SevenNet-0 (machine-learned potential) run on Ga2LaPdSi in Imm2 finished: formation energy from the elements = -0.72 eV per atom
r2SCAN+rVV10 run on La2PdS5 in I4/mmm finished: atomic volume = 21.2 Å^3/atom
r2SCAN+rVV10 run on Au2BiSr2 in P4/mbm finished: reflectivity for light of wavelength 450 nm = 42 %, reflectivity for light of wavelength 550 nm = 56 %, reflectivity for light of wavelength 633 nm = 60 %, reflectivity for light of wavelength 650 nm = 61 %
DFT (PBEsol) run on Mn3Fe3Ge2 in Pmmm, 1 + 1 superlattice (remark: doubtful) finished: theoretical band-gap energy = 0.00 eV
r2SCAN+rVV10 run on OsBr3Cl2 in P-1 finished: Os-site μ_spin magnitude (incl. SOC) = 1.33 μ_B
MACE-MPA-0+D3(BJ) (machine-learned potential) run on wolframite-type GaTaO4 in P2/c finished: bulk modulus B_0 = 193 GPa
r2SCAN with HSE06 band edges run on Mg3O6Te in R-3, N_{O}, 18f position, fractional coordinates 0.03, 0.19, 0.88, synthesis conditions most favouring the defect finished: defect formation energy at the valence band maximum (q = +1) = 2.99 eV, defect formation energy at the valence band maximum (q = 0) = 4.41 eV, defect formation energy at the valence band maximum (q = -1) = 7.16 eV
DFT (r2SCAN) run on BiCuO6Sr2 in C2/m finished: number of electrons in occupied 6s states per Bi atom = 1.0, mean energy of the filled bismuth 6s states measured from the valence band edge = -8.99 eV, number of electrons in occupied 6p states per Bi atom = 1.1, mean energy of the filled bismuth 6p states measured from the valence band edge = -4.09 eV, number of electrons in occupied 3d states per Cu atom = 9.0, mean energy of the filled copper 3d states measured from the valence band edge = -3.07 eV
DFT (r2SCAN) run on MgHfPd in P4/nmm (remark: metallic, and in good metals electrons carry most of the heat) finished: K/μ = 1.99, P-wave velocity V_P = 4.06 km/s, shear-wave speed c_s = 2.23 km/s, average speed of sound = 2.49 km/s, Debye temperature (Θ_D) = 280 K, amorphous limit of the lattice thermal conductivity = 0.68 W m⁻¹ K⁻¹
r2SCAN+rVV10 run on Cs2Se2Zn in Ibam finished: formation energy from the elements = -1.26 eV per atom
r2SCAN+rVV10 run on P4/nmm ThOTe(001) on P-4m2 Ga2AsP(100) [zincblende (110)] finished: work of separation = 0.23 J m-2, minimum atom–atom distance between film and substrate = 3.56 Å, interface dipole = -0.09 eV
r2SCAN+U shifted to the HSE06 gap run on B2Ni5O10Sn in Pnma finished: optical absorption edge at 1 μm⁻¹ (direct transitions only) = 4.76 eV, theoretical absorption onset relative to the band gap = 0.43 eV, optical absorption edge at 10 μm⁻¹ (direct transitions only) = 5.17 eV, absorption coefficient at 589 nm from direct transitions = 0.00 per μm, theoretical maximum power conversion efficiency of a 0.5 μm thick solar cell from direct absorption = 0.0 %
r2SCAN+U+rVV10 run on CrHCl4 in C2/c finished: nearest-neighbour H–Cl distance = 1.56 Å, nearest-neighbour Cr–Cl distance = 2.34 Å
r2SCAN+rVV10 run on BaF2INa in P4mm finished: electric field gradient (EFG) V_zz at sodium nuclei = 1.07 ×10²¹ V/m², asymmetry parameter of the electric field gradient at Na = 0.00, Na quadrupolar coupling constant C_Q (absolute value) = 2.70 MHz, highest nuclear quadrupole resonance frequency of sodium = 1.35 MHz, electric field gradient (EFG) V_zz at barium nuclei = 6.94 ×10²¹ V/m², asymmetry parameter of the electric field gradient at Ba = 0.00
DFT (r2SCAN) run on CaLu2O4 in Fd-3m (remark: without LO-TO splitting) finished: maximum zone-center phonon frequency (no LO-TO splitting) = 590 cm^-1
DFT (r2SCAN) run on Ni4Pd in Immm finished: imaginary dielectric function ε_2 (interband only) at 0.5 eV = 58, imaginary dielectric function ε_2 (interband only) at 0.75 eV = 41, imaginary dielectric function ε_2 (interband only) at 1 eV = 37, imaginary dielectric function ε_2 (interband only) at 1.25 eV = 36, imaginary dielectric function ε_2 (interband only) at 1.5 eV = 29, imaginary dielectric function ε_2 (interband only) at 2 eV = 20